| compound | space group | case | method | remark | calculated band gap [eV] |
|---|---|---|---|---|---|
| Ag3InO8P2 | C2/m | (001) biaxial strain, ε = +3% | DSH | - | 4.22 |
| Pt3Sc2Zr | Cmmm | - | r²SCAN | - | 0.00 |
| AgCu3O12Ta4 | Im-3 | - | HSE | - | 1.24 |
| AgCs2TaTe4 | Fddd | - | an optimally tuned hybrid with spin-orbit coupling | - | 2.66 |
| Cl9Cs3Sn2Sr | P-3m1 | - | HSE | - | 3.06 |
| C2Hf3O2Sc | P3m1 | - | GGA-PBEsol | - | 0.00 |
| Mg3BN3 | P4/mmm | - | HSE | - | 1.25 |
| MgO6Ti2Zn | R3 | - | HSE | - | 4.98 |
| InPd3 | Pm-3m | +1.6% uniaxial deformation along [110] | HSE | - | 0.00 |
| SSe2Te3Zn6 | Pm | +3% (001) biaxial strain, out-of-plane dimension fixed | HSE06@PBE | - | 1.69 |
| SrCoPuO6 | P-31c | - | r2SCAN+U | - | 1.39 |
| FrSbTl | C2/m | - | HSE | - | 0.56 |
| CuFeI4 | I-4 | - | HSE | not the ground state | 1.50 |
| LaPt5Sb | R-3 | - | HSE | - | 0.00 |
| GaKO12Pb5 | C2/m | - | HSE | - | 1.75 |
| AlAsSZn | R3m | -3.6% (0001) biaxial strain, out-of-plane dimension fixed | LC-ωPBE | - | 6.86 |
| AlIn3La12 | P4/mmm | - | r²SCAN | - | 0.00 |
| CuIrSiS4 | Imma | - | HSE | - | 2.06 |
| ZrPtS4 | C2/m | - | HSE03+SOC | - | 1.68 |
| Ca2GeN4Sn3Sr2 | Pm | - | HISS | - | 0.00 |
| AlBS3 | Cc | - | HSE | - | 3.52 |
| Ba4SiI4 | C2/m | - | r2SCAN+rVV10 | - | 0.48 |
| Pt7Ni | Fm-3m | +1% biaxial strain in the (001) plane | PBEsol+DMFT | - | 0.00 |
| N3SY4 | P63/mmc | - | r²SCAN | - | 0.00 |